PBEsol against the same mixture relaxed again predicts that ScAgSn2 in P4/mmm (compare: mixture) has a PBEsol energy relative to the mixture of competing phases of -8 meV per atom.